DFT (r2SCAN) predicts that La4Co3C5 (C2/m) has a total spin moment of 0.00 μB/formula unit.
DFT (PBEsol) gives intermetallic MnNi₃ (P6₃/mmc, no. 194) a total spin moment of 4.47 μB/formula unit.
DFT (r2SCAN) predicts that intermetallic Co₂CuAl (Fm-3m, no. 225) (remark: another spin order may be lower) has a total spin moment of 2.24 μB/formula unit.
DFT (r2SCAN) gives the lithium ruthenium nitride LiRu₇N (Imm2, no. 44) a total spin moment of 0.00 μB/formula unit.
DFT (r2SCAN) predicts that intermetallic Ba₂CaAu (P4mm, no. 99) has a total spin moment of 0.00 μB/formula unit.
r2SCAN+rVV10 predicts that the lutetium indium selenide Lu₃InSe₆ (Fdd2, no. 43) has a total spin moment of 0.00 μB/formula unit.
v2-sregTM gives intermetallic Sc₂MnFeAu₈ (I4/mmm, no. 139) (remark: another spin order may be lower) a total spin moment of 7.37 μB/formula unit.
DFT (r2SCAN) gives the titanium copper aluminum nitride Ti₃CuAl₂N (Fd-3m, no. 227) a total spin moment of 0.00 μB/formula unit.